DFT results

In₂TeS₄ in I4/m; MPB, on r2SCAN with the gap of HSE06; min. wavelength for anomalous dispersion (negative β2) in a waveguide: 757 nm